{"compound": "tetragonal Ga₃Pt₁₂Mo", "space_group": "P4/mmm", "method": "r²SCAN", "energy above hull [meV/atom]": 17, "cohesive energy [eV/atom]": 5.57, "states at Fermi level [per eV per atom]": 0.53, "unenhanced Sommerfeld coefficient [mJ/(mol K²)]": 19.8, "density [g/cm³]": 18.25, "formation energy with spin-orbit coupling [eV/atom]": -0.397}
{"compound": "rhombohedral Ga₆CuRuBa₂", "space_group": "R3̄m", "method": "r²SCAN", "energy above hull [meV/atom]": 83, "cohesive energy [eV/atom]": 3.53, "states at Fermi level [per eV per atom]": 0.45, "unenhanced Sommerfeld coefficient [mJ/(mol K²)]": 10.5, "density [g/cm³]": 6.48}
{"compound": "orthorhombic GaRbH₂", "space_group": "Pnma", "method": "r²SCAN", "vibrational entropy (50 K) [J/(mol K)]": 18.8, "vibrational entropy (100 K) [J/(mol K)]": 43.2, "vibrational entropy (200 K) [J/(mol K)]": 76.8, "vibrational entropy (298 K) [J/(mol K)]": 101.2, "vibrational entropy (600 K) [J/(mol K)]": 153.6, "vibrational entropy (1000 K) [J/(mol K)]": 198.4}
{"compound": "orthorhombic SnIrTi", "space_group": "Pnma", "method": "r²SCAN", "energy above hull [meV/atom]": 261, "cohesive energy [eV/atom]": 5.49, "states at Fermi level [per eV per atom]": 0.55, "unenhanced Sommerfeld coefficient [mJ/(mol K²)]": 3.93, "density [g/cm³]": 11.09, "formation energy with spin-orbit coupling [eV/atom]": -0.456}